Simulation summary

Q: What does PET-OMAD-S+D3(BJ) (machine-learned potential) give for hexagonal Mg4AsCl5 (P-62m)?
A: The unit cell volume is 239.0 Å³, the number of atoms in the cell is 10 and the volume per atom is 23.90 Å³.

Task: estimate the PBE+D3(BJ) result for Mg2PI (P3m1).
Answer: unit cell volume (4 atoms) 116.3 Å³ and volume per atom 29.07 Å³

Q: What does r2SCAN meta-GGA give for orthorhombic PtCs2Br3F3 (Fmm2)?
A: The unit cell volume is 1052 Å³ and the number of atoms in the cell is 36.

Q: What does SevenNet-0 (machine-learned potential) give for tetragonal In2Co (I4/mcm)?
A: The unit cell volume (Z = 4) is 229.4 Å³.

Task: estimate the r2SCAN meta-GGA result for SrFeAsF (P4/nmm).
Answer: unit cell volume (Z = 2) 146.8 Å³

Task: estimate the r2SCAN meta-GGA result for B19 IrW.
Answer: unit cell volume (4 atoms) 59.29 Å³ and volume per atom 14.82 Å³

Q: What does rev-vdW-DF2 give for trigonal H2Pb2O3 (P-3m1)?
A: The unit cell volume (7 atoms) is 104.0 Å³.

Task: estimate the r2SCAN meta-GGA result for rhombohedral Rh3NiSr2 (R-3m).
Answer: unit cell volume (hexagonal axes, 18 atoms) 330.8 Å³

Task: estimate the PET-OMat-S (machine-learned potential) result for orthorhombic In3PSb2 (Imm2).
Answer: unit cell volume 394.2 Å³, number of atoms in the cell 12 and volume per atom 32.85 Å³

Task: estimate the r2SCAN meta-GGA result for trigonal ThLi2N2 (P-3).
Answer: unit cell volume (15 atoms) 195.6 Å³

Q: What does HSE06 hybrid DFT give for AuSn2 (Pnnm)?
A: The unit cell volume is 151.6 Å³ and the number of formula units Z is 2.

Q: What does GGA-PBE give for Nb2SeS (P-6m2)?
A: The unit cell volume is 66.93 Å³, the number of formula units Z is 1 and the volume per atom is 16.73 Å³.

Q: What does r2SCAN meta-GGA give for LiMnPd2 (Fm-3m)?
A: The unit cell volume (16 atoms) is 225.9 Å³ and the volume per atom is 14.12 Å³.

Task: estimate the MACE-MPA-0 (machine-learned potential) result for pyrite-type NiAs2 (Pa-3).
Answer: unit cell volume 191.9 Å³ and number of formula units Z 4

Task: estimate the rev-vdW-DF2 result for SnMoTe4 (P2/m).
Answer: unit cell volume (6 atoms) 172.5 Å³

Q: What does r2SCAN meta-GGA give for hexagonal Rh3Hf3Si2Ge (P-6)?
A: The unit cell volume (9 atoms) is 142.0 Å³.